DFT results

Crystal & Symmetry & System & Method & Remark & Plasma energy from the DMFT conductivity integrated up to 0.5 eV [eV] \\
\hline
Co2GeTb2 & Cmmm & double counting: fixed, bands: r2scan, kelvin: 600, wavelength: 5000 & r2SCAN+DMFT at 600 K with a fixed double counting, paramagnetic, from the conductivity under 0.5 eV & - & 4.30 \\
FeN2Pr & Cmcm & double counting: following, bands: pbesol, kelvin: 600, wavelength: 633 & PBEsol+DMFT at 600 K with a U on the anions, paramagnetic, from the conductivity under 0.5 eV & as a metal, which may be false & 1.40 \\